formula	symmetry	system	functional	remark	result	experiment
Al2Tm3	P4_2/mnm	-	DFT (r2SCAN)	-	ħω_p 1.26 eV; v_F,rms 1.57 ×10⁵ m/s; λ × ρ_0 53.5 ×10⁻¹⁶ Ω m²; ω_p,min 1.25 eV; highest plasma frequency ω_p in any direction 1.26 eV; product of bulk resistivity and mean free path (ρ_0λ) along the optimal axis 53.0 ×10⁻¹⁶ Ω m²	-
Ga2Ir4Sr3	C2/m	-	DFT (r2SCAN)	-	avg. Im ε_inter for λ from 800 to 2500 nm 25	-
PaCoGe	F-43m	temperature: 300	Boltzmann equation in r2SCAN	-	orientation-averaged phonon thermal conductivity at room temperature from r²SCAN Boltzmann transport calculations 2.07 W/(m K); smallest principal value of the lattice thermal conductivity tensor at room temperature from the Boltzmann transport equation with r²SCAN 2.07 W/(m K); lattice thermal conductivity anisotropy ratio κ_max/κ_min at room temperature (BTE, r2SCAN) 1.00; mean relative phonon linewidth at room temperature (BTE, r2SCAN) 5.20 %; relative coherence contribution to the lattice thermal conductivity at room temperature (BTE, r2SCAN) 8.00 %	-
CNb2Sb MAX phase	-	-	DFT (r2SCAN)	-	bulk modulus K 179 GPa	-
Ge5Pd3Y2	Ibam	-	DFT (r2SCAN)	-	CIELAB lightness L* 78; redness (a*) 1; yellowness (b*) 3; C* value in CIELAB color space 3	-
infinite-layer CaCuO2	-	at 600 K	DFT (r2SCAN)	-	κ_L,a 5.6 W/(m K); κ_ph ∥ b 5.6 W/(m K); κ_L,c 3.6 W/(m K)	-
(106)-oriented Cu2O surface	Aem2	-	r2SCAN+U	may be polar	surface formation energy 0.8 J m⁻²	-
In2Ga2STe3	Pm	-	r2SCAN+D3(BJ)	-	D_calc 5.259 g/cm³; mean NN distance 2.577 angstrom; cell parameter a 7.063 angstrom; lattice parameter b 4.057 angstrom; cell parameter along the c axis 8.932 angstrom; angle β between the conventional lattice vectors a and c 104.7 °	-
C13H12N2O5	P-1	-	r2SCAN+rVV10	-	formation energy from the elements -0.2 eV/atom	-
Na2O2Pt	Immm	hole carriers	HSE06 + SOC	-	maximum S²σ/τ at room temperature 36 ×10¹⁰ W/(m K² s); maximum S²σ/τ at 600 K 57 ×10¹⁰ W/(m K² s); maximum S²σ/τ at 900 K 64 ×10¹⁰ W/(m K² s)	-
FeNbO4	Pna2_1	-	r2SCAN+U shifted to the HSE06 gap	-	long-wavelength refractive index 2.34; ε_inf 5.47; n(589 nm) 2.44; birefringence in the long-wavelength limit 0.115; birefringence at a wavelength of 589 nm 0.139; Abbe number (ν_d) 17	-
P6_3/mmc MoTe2(0001) grown on Fd-3m C(110), fit 2	-	-	r2SCAN+rVV10	-	closest atomic contact across the interface 3.45 angstrom	-
Nb2P4O15	P21	Cl on O's site, site 2a at 0.16 0.21 0.32, in the growth that favours it most	r2SCAN with HSE06 band edges	further charges may be stable	defect formation energy at mid-gap -0.53 eV	-
Pd2Rh2Ti3	C2/m	-	DFT (r2SCAN)	-	ħω_p 2.79 eV; v_F,rms 2.38 ×10⁵ m/s; λ × ρ_0 17.0 ×10⁻¹⁶ Ω m²; ω_p,min 2.52 eV; highest plasma frequency ω_p in any direction 3.13 eV; product of bulk resistivity and mean free path (ρ_0λ) along the optimal axis 13.8 ×10⁻¹⁶ Ω m²	-
P6_3/mmc MoTe2(0001)/F-43m CdTe(111)A stack, fit 2	-	-	r2SCAN+rVV10 with HSE06 band edges	-	VBO (MoTe2 − CdTe) -0.317 eV; CBO (MoTe2 − CdTe) -0.399 eV	the interface of MoTe2 with CdTe (zincblende): valence band offset 0.03 eV (MoTe2's edge is the higher, textured CdTe(111) film on MoTe2(0001), photoemission)
CHf3Mg	Pm-3m	on the lattice of MgTi3C	hybrid DFT (HSE06)	-	near-Fermi-level density of states (DOS, window half-width ≈ 0.2 eV) 0.285 states/eV per atom	-
Na2Pa2Te6Th	C2/m	-	r2SCAN+rVV10	-	average Bader volume per Na atom 9.9 Å^3; average Bader volume per Th atom 24.8 Å^3; average Bader volume per Pa atom 24.2 Å^3; average Bader volume per Te atom 47.2 Å^3	-
black P	Cmce	electrons	r2SCAN + SOC	The undoped crystal's own electrons and holes change the coefficient by 10 μV/K or more up to 10¹⁹ per cm³ at 300 K, up to 10¹⁹ at 600 K and up to 10²⁰ at 900 K, and the second set's often at heavier doping and lower temperature too. Those values hang on the gap, and on giving electrons and holes the same relaxation time. r2SCAN can close a real gap. HSE06 gives these bands a gap of 0.41 eV	thermoelectric power at 900 K and a carrier density of 1e+18 cm⁻³ -40 μV/K; thermoelectric power at 900 K and a carrier density of 1e+19 cm⁻³ -75 μV/K; thermoelectric power at 900 K and a carrier density of 1e+20 cm⁻³ -189 μV/K; thermoelectric power at 900 K and a carrier density of 1e+21 cm⁻³ -110 μV/K	-
amorphous Al0.25Hf0.125O0.625	-	Al-site Mo, mean over sites	hybrid DFT (HSE06)	this method missed its lab check; a learned potential made the glass	vertical transition level (+3 → +2) relative to the valence band maximum 2.82 eV; unrelaxed charge transition level, energy below E_CBM, +3 → +2 in the +3 geometry 2.91 eV; vertical transition level (+2 → +3) relative to the valence band maximum 0.38 eV; unrelaxed charge transition level, energy below E_CBM, +2 → +3 in the +2 geometry 5.36 eV; vertical transition level (+2 → +1) relative to the valence band maximum 4.00 eV; unrelaxed charge transition level, energy below E_CBM, +2 → +1 in the +2 geometry 1.73 eV	-
F6InRu	R-3	-	DFT (r2SCAN)	without LO-TO splitting	highest phonon wavenumber at q = 0 (without LO–TO splitting) 594 cm^-1	-
Rb2Hg3Sn2S8	P21/c	-	r2SCAN + SOC	-	VB spin splitting 0.00 meV; spin-splitting coefficient α_VB 0.00 eV Å; magnitude of the conduction-band spin splitting 0.00 meV; spin-splitting coefficient α_CB 0.00 eV Å	-
SrPtSn	P-62m	-	DFT (r2SCAN)	-	formation energy from the elements -0.9 eV/atom	-
AuBrCl2K	C2/m	-	r2SCAN+rVV10	-	magnitude of C_Q(Br) 274 MHz; highest nuclear quadrupole resonance frequency of bromine 137 MHz; principal component of the electric field gradient at the chlorine site 26.3 ×10²¹ V/m²; electric field gradient asymmetry η at the chlorine nucleus 0.08; magnitude of C_Q(Cl) 52.0 MHz; highest nuclear quadrupole resonance frequency of chlorine 26.0 MHz	-
Ag2F2O6Se2Zr	Cmce	missing O atom, site 16g at 0.18 0.07 0.49	r2SCAN with HSE06 band edges	further charges may be stable	no. of unpaired e⁻ (charge +2) 0.00; no. of unpaired e⁻ (charge +1) 1; no. of unpaired e⁻ (charge 0) 0.00	-